Computed values

At the PBEsol+DMFT level, the CoRh(110) surface (space group No. 141) (thickness t = 6.4 Å) shows an electronic specific heat coefficient of 42.18 mJ/(mol K²).